Simulation summary

1. lithium cobalt oxide [P4/mmm, No. 123]: LDA+U (remark: doubtful) cell volume V (4 atoms) 32.12 Å³, volume per atom 8.029 Å³
2. Pd6Mg2BP [P-1, No. 2]: DFT (r2SCAN) cell volume V (Z = 1) 150.4 Å³
3. AsNO [I2_12_12_1, No. 24]: PET-OMat-S (machine-learned potential) cell volume V 187.8 Å³, number of atoms in the cell 12
4. CoNiAl2 [P4/mmm]: rVV10 cell volume V 47.93 Å³, number of atoms in the cell 4
5. Co2WY2 [Immm, No. 71]: BEEF-vdW cell volume V 189.2 Å³, number of formula units Z 2
6. ZrHfS3Se [Pm, No. 6]: HSE06+D3 cell volume V (6 atoms) 142.4 Å³
7. CdRb2FCl3 [Immm, No. 71]: DFT (PBEsol) cell volume V (Z = 2) 378.1 Å³
8. Zn8Se2Te3S3 [Pm, No. 6]: DFT (r2SCAN) cell volume V 374.5 Å³, number of formula units Z 1
9. Mo3SbS3 [R-3]: r2SCAN+rVV10 cell volume V (hexagonal axes) 799.7 Å³, number of formula units Z 6
10. spinel Sc2MgTe4: DFT (r2SCAN) cell volume V (56 atoms) 1776 Å³
11. CaMgO2 [R-3m, No. 166]: DFT (LDA) cell volume V (hexagonal axes, 12 atoms) 132.1 Å³
12. beta-NaFeO2-type lithium gallium selenide: r2SCAN+rVV10 cell volume V 369.0 Å³, number of formula units Z 4
13. Pt2ZnAl [P4/mmm]: DFT (r2SCAN) cell volume V (Z = 1) 57.04 Å³
14. SnCoY [Pnma, No. 62]: DFT (r2SCAN) cell volume V 241.1 Å³, number of atoms in the cell 12, volume per atom 20.09 Å³
15. K9HC13O(OH)8 [P-1]: r2SCAN+rVV10 cell volume V 1002 Å³, number of formula units Z 2
16. Rb3LiCe2Se6 [C2/m]: r2SCAN+rVV10 cell volume V 736.3 Å³, number of formula units Z 2
17. BaSe [P63mc]: optB88-vdW cell volume V (8 atoms) 341.4 Å³, volume per atom 42.68 Å³
18. AlZn2Cd3 [Cmmm, No. 65]: SG4 cell volume V 224.9 Å³, number of atoms in the cell 12
19. U2SbN2 [P-3m1, No. 164]: DFT (PBEsol) cell volume V 89.94 Å³, number of atoms in the cell 5
20. α-magnesium orthosilicate: DFT (PBEsol) cell volume V 291.2 Å³, number of atoms in the cell 28
21. 1T-tin diselenide [P-3m1, No. 164]: optB88-vdW cell volume V (Z = 1) 82.38 Å³
22. B3As3N8 [Pm, No. 6]: PET-OMat-S (machine-learned potential) cell volume V 140.6 Å³, number of formula units Z 1, volume per atom 10.04 Å³
23. LuSeAt [Pmmn, No. 59]: r2SCAN+rVV10 cell volume V (6 atoms) 209.4 Å³
24. zirconium oxysulfide [P2_13, No. 198]: DFT (PBE) cell volume V (Z = 4) 189.9 Å³, volume per atom 15.83 Å³